At the PET-OMat-S (machine-learned potential) level, MgHgS2 (P-4m2) shows a volume of the conventional unit cell of 99.66 Å³, a number of formula units Z of 1 and a volume per atom of 24.91 Å³.

At the r2SCAN level, LiSrP (P6_3/mmc) shows a volume of the conventional unit cell of 133.4 Å³ and a number of atoms in the cell of 6.

According to PBEsol, MgAuP (P63/mmc) has a volume of the conventional unit cell of 107.9 Å³, a number of formula units Z of 2 and a volume per atom of 17.98 Å³.

According to r2SCAN, TaW3Ir4Pt4 (C2/m) has a volume of the conventional unit cell of 361.9 Å³ and a number of atoms in the cell of 24.

At the PBE level, Zr2V4N3 (P-42_1m) shows a volume of the conventional unit cell of 219.6 Å³ and a number of formula units Z of 2.

According to rVV10, bcc lithium has a volume of the conventional unit cell of 39.72 Å³, a number of atoms in the cell of 2 and a volume per atom of 19.86 Å³.

According to r²SCAN+U, CoMn2O5 (Cc) has a volume of the conventional unit cell of 310.4 Å³, a number of formula units Z of 4 and a volume per atom of 9.700 Å³.

At the PBE+U level, ScCrVO7 (R3) shows a volume of the conventional unit cell (hexagonal axes, Z = 3) of 589.5 Å³.

At the HISS level, ZrCoSi (Pnma) shows a volume of the conventional unit cell (12 atoms) of 172.1 Å³.

At the r²SCAN+D3(BJ) level, Ba2C (R-3m) shows a volume of the conventional unit cell (hexagonal axes, Z = 3) of 322.0 Å³ and a volume per atom of 35.78 Å³.

According to HSE06+D3, YMgNiBi2 (R3m) has a volume of the conventional unit cell (hexagonal axes, 30 atoms) of 691.5 Å³ and a volume per atom of 23.05 Å³.

According to GFN1-xTB (tight binding), boron nitride (BN) (P-6m2) has a volume of the conventional unit cell (4 atoms) of 37.04 Å³.